Simulation summary

Calculations on RuCaKCl<sub>6</sub> in No. 163 with r2SCAN+rVV10 yield a V/N of 27.8 Å3/atom.

Calculations on C<sub>7</sub>H<sub>12</sub>AgNO<sub>3</sub>S in No. 5 with r2SCAN+rVV10 yield an E<sub>hull</sub> of 154 meV atom⁻¹, an atomization energy per atom of 4.41 eV atom⁻¹ and a volumetric mass density of 2.00 g/cm³.